DFT results

According to hybrid DFT (HSE06), Sc2NiAl [P4/mmm] has a unit cell volume (Z = 1) of 70.44 Å³ and a volume per atom of 17.61 Å³.
At the DFT (r2SCAN) level, the Zr-Ti-Ni compound Zr2TiNi2 [P4/mbm] shows a unit cell volume (10 atoms) of 167.1 Å³.
According to DFT-PBEsol, Al2 As2 Ga1 In1 Sb2 [Cm] has a unit cell volume of 431.3 Å³, a number of formula units Z of 2 and a volume per atom of 26.95 Å³.
At the r²SCAN+rVV10 level, Bi5S8 [F-43m] shows a unit cell volume of 1544 Å³ and a number of formula units Z of 4.
At the DFT-PBEsol level, cesium aluminum fluoride (Cs2AlF5) [P4/mmm] shows a unit cell volume of 163.8 Å³, a number of atoms in the cell of 8 and a volume per atom of 20.47 Å³.
According to SevenNet-l3i5 (machine-learned potential), barium calcium titanium oxide (BaCaTi2O6) [Pmm2] has a unit cell volume (10 atoms) of 127.2 Å³.
At the r²SCAN+rVV10 level, Rh2 S6 Si1 Zn1 [C2/m] shows a unit cell volume of 1411 Å³ and a number of formula units Z of 8.
According to r²SCAN+rVV10, Ba1 H1 Sb1 Zn1 [P4/nmm] has a unit cell volume (8 atoms) of 186.5 Å³ and a volume per atom of 23.31 Å³.
According to r²SCAN+U, calcium copper nickel oxide (Ca7Cu8NiO16) [Fmm2] has a unit cell volume of 1496 Å³ and a number of atoms in the cell of 128.
At the DFT (r2SCAN) level, Ca2MnRh4P3 [P-4m2] shows a unit cell volume (Z = 1) of 161.6 Å³.
According to DFT-PBEsol, Ag1 Au1 Cl5 Cs2 F1 [Fmm2] has a unit cell volume of 1083 Å³ and a number of atoms in the cell of 40.
According to SevenNet-l3i5 (machine-learned potential), the Ti-Mo-Fe compound Ti5MoFe6 [Immm] has a unit cell volume of 310.9 Å³, a number of atoms in the cell of 24 and a volume per atom of 12.95 Å³.
According to DFT (r2SCAN), A15 Nb3Ga [Pm-3n] has a unit cell volume of 137.7 Å³ and a number of formula units Z of 2.
At the PBE+U level, Na2MgV2O7 [P-421m] shows a unit cell volume of 369.1 Å³ and a number of atoms in the cell of 24.
At the DFT (r2SCAN) level, B1 Na1 O2 [R-3c] shows a unit cell volume (hexagonal axes, 72 atoms) of 773.3 Å³.
At the r²SCAN-L level, cadmium chloride (CdCl2) [R-3m] shows a unit cell volume (hexagonal axes, 9 atoms) of 231.8 Å³ and a volume per atom of 25.75 Å³.
According to MACE-MPA-0 (machine-learned potential), Sc2TiN3 [P-3m1] has a unit cell volume of 64.63 Å³ and a number of formula units Z of 1.
According to DFT (r2SCAN), the Sr-Pt-Al compound SrPtAl2 [Cmcm] has a unit cell volume of 357.4 Å³ and a number of atoms in the cell of 16.
At the rVV10 level, Hf1 S4 Se4 Sn3 [Cm] shows a unit cell volume of 609.3 Å³ and a number of formula units Z of 2.
According to PET-OMAD-S (machine-learned potential), CsNaS [P4/nmm] has a unit cell volume (Z = 2) of 175.7 Å³.
According to DFT-PBEsol, SrAs2SeS3 [P1] (remark: doubtful: it relaxed to a cell whose proportions differ from the given one's by over 8%) has a unit cell volume (Z = 1) of 184.9 Å³.
According to PBE+SOC, orthorhombic BaTiO3 has a unit cell volume of 133.5 Å³ and a number of atoms in the cell of 10.
At the DFT (LDA) level, yttrium aluminum nitride (YAl3N4) [Cm] shows a unit cell volume of 190.2 Å³, a number of formula units Z of 2 and a volume per atom of 11.89 Å³.
At the HSE06+D3 level, wurtzite AlSb shows a unit cell volume of 112.6 Å³ and a number of atoms in the cell of 4.
At the hybrid DFT (HSE06) level, Mg3 Se1 Te2 [Immm] shows a unit cell volume (Z = 2) of 290.1 Å³.
At the PET-OMat-S (machine-learned potential) level, Cd1 Pb4 S1 Te4 [R3m] shows a unit cell volume (hexagonal axes, 30 atoms) of 968.6 Å³.
At the DFT (r2SCAN) level, calcium tantalum oxide (CaTa2O6) [P4/mmm] shows a unit cell volume of 121.3 Å³, a number of atoms in the cell of 9 and a volume per atom of 13.48 Å³.
According to hybrid DFT (HSE06), HgIn2Te2Se2 [P2] has a unit cell volume (7 atoms) of 230.7 Å³ and a volume per atom of 32.96 Å³.
At the DFT (LDA) level, AuGaTe2 [I-42d] shows a unit cell volume (Z = 4) of 472.5 Å³ and a volume per atom of 29.53 Å³.
At the DFT (r2SCAN) level, the Ba-Sr-Zn-In compound BaSrZn2In2 [Cm] shows a unit cell volume of 337.4 Å³, a number of formula units Z of 2 and a volume per atom of 28.12 Å³.
At the DFT (r2SCAN) level, C3 Hf8 N4 [C2/m] shows a unit cell volume (Z = 2) of 382.2 Å³.
According to DFT-PBEsol, barium neodymium nitride (BaNdN) [P4/nmm] has a unit cell volume (Z = 2) of 166.7 Å³.